Task: estimate the r2SCAN meta-GGA result for CsTa2WTe2S4 [Amm2].
Answer: net moment per formula unit 0.00 μB

Q: What does r2SCAN+rVV10 give for spinel Yb₂MgSe₄?
A: The magnetic moment is 0.00 μB/formula unit.

Q: What does PBE+D3 give for Cu₂MnAl Heusler alloy [#225]?
A: The net moment is 3.43 μB/formula unit.

Q: What does DFT (PBE) give for Sr2CuCrO4 [P4/mmm] (remark: not the ground state)?
A: The net magnetic moment is 3.70 μB per formula unit.

Q: What does r2SCAN meta-GGA give for YCoGe [#129]?
A: The magnetic moment per formula unit is 0.00 μB.

Q: What does r2SCAN meta-GGA give for Sr2RhHfO6 [C2/m]?
A: The net magnetic moment is 1.0 μB/formula unit.

Q: What does rev-vdW-DF2 give for In2SbP [R3m]?
A: The net magnetic moment is 0.00 μB/formula unit.

Q: What does r2SCANh give for MnIn7As8S32 [I-4] (remark: the magnetic order is undecided)?
A: The net magnetic moment per f.u. is 4.00 Bohr magnetons.

Q: What does r2SCAN+U+rVV10 give for TlCoFe₂Br₈ [#1]?
A: The net moment per formula unit is 6.0 μB.

Q: What does r2SCAN+rVV10 give for MoAsSe₂ [#143]?
A: The total magnetic moment is 0.00 μB/formula unit.

Q: What does r2SCAN meta-GGA give for Ba₃Sn₃Bi₄ [#166]?
A: The total spin moment is 0.00 μB/formula unit.

Task: estimate the r2SCAN+rVV10 result for germanium(II) selenide [#59].
Answer: net magnetic moment 0.00 μB per formula unit